Task: estimate the hybrid DFT (HSE06) result for F7 Mn1 Yb1 (space group #4).
Answer: max abs(m) in Mn atomic spheres 2.50 μB and max abs(m) in Yb atomic spheres 0.99 μB